Computed values

molybdenum aluminum silicide Mo12Al3Si [No. 47] by r2SCAN → unit cell volume (Z = 1) 239.8 Å³, volume per atom 14.99 Å³
AgCdSeF [No. 129] by r2SCAN → unit-cell volume (Z = 2) 141.9 Å³, volume per atom 17.74 Å³